Within rVV10, Sc2MnFeIr2Al2 (P-4m2) is found to have a unit-cell volume of 120.4 Å³ and a number of atoms in the cell of 8.